Simulation summary

1. Ga3NiSr4 (Pmm2, #25): r2SCAN E_form -0.4 eV/atom
2. Au3Pd2 (Cmcm, #63): r2SCAN E_form -0.1 eV/atom
3. VWRhPt (Pmmm): LDA E_form -0.4 eV/atom
4. La5Al2Ge2 (Cmce): r2SCAN E_form -0.6 eV/atom
5. Zn12Dy (I4/mmm, #139): r2SCAN E_form -0.2 eV/atom
6. IrLa2 (R-3m, #166): r2SCAN E_form -0.7 eV/atom
7. LuInS2 (R3m): PBEsol E_form -1.4 eV/atom
8. PuBe2RbCl8 (R-3, #148): r2SCAN+U E_form -2.0 eV/atom
9. Pd7Pt5 (C2/m): r2SCAN E_form 0.0 eV/atom
10. CuSiAsS (R3m, #160): PBEsol E_form -0.3 eV/atom
11. LiTiZr2O6 (I4/m): r2SCAN E_form -3.0 eV/atom
12. Sr2FeSbO6 (P-1): r2SCAN+U E_form -2.5 eV/atom